DFT results

Formula; Space group; System; Theory; Remark; Result
IrPd₃ intermetallic; Pm-3m, No. 221; -; PBEsol; -; "longitudinal wave velocity of the polycrystalline aggregate 5.071 km/s; shear sound speed (polycrystalline) 2.567 km/s; ΘD (elastic) 352.4 K"
Ba2MnTaS6; Fm-3m; -; r²SCAN; -; "Vzz(Ba) 0.02 ×10²¹ V/m²; Vzz(S) 6.41 ×10²¹ V/m²; asymmetry parameter of the electric field gradient at S 0.00; magnitude of e²qQ/h at the S site 10.8 MHz; max. NQR freq. (S) 5.38 MHz"
copper magnesium scandium selenide Cu₃MgScSe₄; P-43m, No. 215; -; r²SCAN; -; "phonon cutoff frequency 353 cm^-1; maximum longitudinal phonon frequency at the Gamma point 353 cm^-1; ⟨ωph⟩ 156 cm^-1; ΘD from the first moment of the phonon DOS 299 K; widest phononic band gap 16 cm^-1; phonon zero-point energy EZP 29.0 meV per atom"
Y₂Ag₄Zn₃ intermetallic; Fmmm, No. 69; -; r²SCAN; -; formation enthalpy -0.33 eV/atom
LiH₄IO₆·H₂O; P-1, No. 2; free holes; HSE06 with spin–orbit coupling; -; "thermoelectric power at 300 K and a carrier density of 1e+18 cm⁻³ 681 μV K⁻¹; thermoelectric power at 300 K and a carrier density of 1e+19 cm⁻³ 483 μV K⁻¹; thermoelectric power at 300 K and a carrier density of 1e+20 cm⁻³ 288 μV K⁻¹; thermoelectric power at 300 K and a carrier density of 1e+21 cm⁻³ 108 μV K⁻¹"
BaCaMg₂Rh intermetallic; P4/mmm, No. 123; -; r²SCAN; -; "Ba 5d partial density of states at the Fermi level per eV per Ba atom 1.13; Ca 3d partial density of states at the Fermi level per eV per Ca atom 0.41; Rh 4d partial density of states at the Fermi level per eV per Rh atom 0.21"
sodium holmium chloride Na₃HoCl₆; P2₁/c, No. 14; -; r²SCAN+rVV10; -; "√⟨u²⟩ per Cartesian component for Na at 0 K 0.081 Å; √⟨u²⟩ per Cartesian component for Ho at 0 K 0.040 Å; √⟨u²⟩ per Cartesian component for Cl at 0 K 0.066 Å"
magnesium zinc selenide MgZn₃Se₄; I-42m, No. 121; V_Mg defect; HSE06; further charges may be stable; "(2+/0) CTL above the VBM 0.58 eV; (2+/0) CTL below the CBM 2.10 eV; (0/1-) CTL above the VBM 0.94 eV; (0/1-) CTL below the CBM 1.74 eV; (1-/2-) CTL above the VBM 1.00 eV; (1-/2-) CTL below the CBM 1.68 eV"